Ba1 Sb2 Sn1 in I-42d, temperature: 300, bands: hse06; Boltzmann transport with scattering in proportion to the density of states (r²SCAN's bands fitted to HSE06's, with spin-orbit coupling); Seebeck coefficient without doping at 300 K, with scattering in proportion to the density of states 70 μV/K